Computed values

Ge5Si [P3m1] by DFT-LDA → computed band gap Eg 0.24 eV
Ti3GeO8 [Pmmm] by SOGGA11-X → computed band gap Eg 5.25 eV